First-principles data

DFT (r2SCAN) gives Cs$_{3}$KPb$_{2}$F$_{9}$ in #164 a formation energy per atom of -2.7 eV/atom. hybrid DFT (HSE06) predicts that interstitial H in LiAsSe2 in Cc has a transition level (−1/+1) above E$_{v}$ of 1.03 eV and a transition level (−1/+1) below E$_{c}$ of 0.25 eV. DFT (r2SCAN) gives Ca$_{2}$Co$_{2}$GeC in #71 an absolute value of eQV_zz/h at the cobalt nucleus of 34.7 MHz, a Co NQR frequency ν$_{NQR}$ (highest line) of 7.09 MHz, a V$_{zz}$(Ge) of -15.0 ×10²¹ V/m², a η$_{Q}$(Ge) of 0.83, an absolute value of eQV_zz/h at the germanium nucleus of 70.9 MHz and a Ge NQR frequency ν$_{NQR}$ (highest line) of 11.1 MHz. hybrid DFT (HSE06) predicts that the O 1s core level of Ba$_{2}$ZnO$_{3}$ in #15 has a binding energy below the valence band edge of 526.24 eV. DFT (r2SCAN) predicts that HfTi$_{4}$Mn in #12 has a σ$_{abs}$/V for a small spherical nanoparticle in water at λ = 400–700 nm of 10 μm²/μm³ and a σ$_{abs}$/V for a small spherical nanoparticle in water at λ = 700–1350 nm of 3.9 μm²/μm³. hybrid DFT (HSE06) gives Ga$_{2}$Ti$_{2}$O$_{7}$ in #12 a calculated band gap of 4.2 eV. r2SCAN+U gives La$_{7}$AgMn$_{8}$O$_{24}$ in #221 a V/N of 12 Å^3/atom. hybrid DFT (HSE06) predicts that Zr2(PO4)3 in Pbcn has a largest absolute integrated magnetization in any O atomic sphere of 0.11 Bohr magnetons. optB88-vdW predicts that BiCs2I6In in #146 (+2.25% shear strain between [1-100] and [0001]) (remark: doubtful: the cells may differ in a second way, such as a distortion that only some of them made, so their differences needn't come from the stated change) has a harmonic average of the effective mass of holes over crystal directions of 0.074 m0. DFT (r2SCAN) gives La$_{2}$Pd$_{3}$InAl$_{4}$ in #115 an absolute value of eQV_zz/h at the indium nucleus of 192 MHz and an In NQR frequency ν$_{NQR}$ (highest line) of 32.1 MHz. DFT (r2SCAN) gives NaTaSe2 in P-6m2 a calculated band gap of 0.6 eV. MACE-MPA-0 (machine-learned potential) predicts that Sc$_{2}$ZnSnO$_{6}$ in #146 has a lowest ω$_{opt}$(Γ) (< 0 if imaginary) of 91.61 cm⁻¹. DFT (r2SCAN) predicts that hydroxylborite (Mg$_{3}$(BO$_{3}$)(OH)$_{3}$) has an energy above the convex hull of 11 meV atom⁻¹, a cohesive energy of 5.01 eV/atom and a theoretical density of 2.74 g/cc. r2SCAN+rVV10 predicts that Ba$_{2}$HCl$_{3}$ in #72 has a V/N of 27 Å^3/atom. DFT (r2SCAN) predicts that the (010) surface plane of BaLa$_{3}$Y$_{2}$ScHfO$_{12}$ in #2 has an E$_{surf}$ of 1.2 J m-2. r2SCAN+rVV10 and r2SCAN gives BaHgSe$_{2}$ in #26 a maximum thickness-shear electromechanical coupling coefficient k² of 5.2 %, a maximum e$_{31}$,f of 0.33 C m⁻² and a max. energy harvesting FoM of 0.77 GPa.